Computed values

| compound | symmetry | system | theory | result |
|---|---|---|---|---|
| yttrium iron oxide (Y3FeO6) | Cmc2_1, orthorhombic | 300 K | r2SCAN+U | ω at 50% κ_ph accumulation 67 cm^-1; ω at 90% κ_ph accumulation 169 cm^-1 |
| glaserite-type K3HoV2O8 | - | (01-12) slab, terminated by O over KO | r2SCAN | displacement of surface oxygen atoms away from the middle of the slab -0.04 angstrom |